Simulation summary

* F2 Nb1 S2 (P-1), (001) face, S-terminated, with SF<sub>2</sub> beneath, from the bulk band edges: r2SCAN+rVV10 E<sub>vac</sub> − E<sub>CBM</sub> 3.9 eV